Compound & Symmetry & Theory & Result \\
\hline
orthorhombic Ag5 Sb1 Y6 & #71 & r²SCAN & Y-4d N(E_F) per eV per Y atom 1.02; Ag-4d N(E_F) per eV per Ag atom 0.066; Sb-5s N(E_F) per eV per Sb atom 0.013; Sb-5p N(E_F) per eV per Sb atom 0.22 \\
triclinic Br1 Cl5 Lu1 Na3 & #1 & r2SCAN+D3(BJ)-ATM+SOC & formation energy -2.29 eV/atom \\
tetragonal Ag5 Se2 Te1 & #139 & r2SCAN+rVV10 & Se 4p electron count per atom (filled states) 4.8; centre of gravity of the occupied Se 4p states with respect to the Fermi energy -3.09 eV \\
tetragonal Cu1 Ir3 Sn4 Sr2 & #115 & r²SCAN & Im ε_inter at ħω = 3 eV 7.3; Im ε_inter at ħω = 5 eV 6.7 \\